compound	space group	expt.	functional	E_f [eV/atom]
monoclinic B2S3	P21/c	formation enthalpy -252.3 kJ/mol (monoclinic, 298 K)	r2SCAN+D4	-0.48
fcc titanium	-	-	r2SCAN	0.09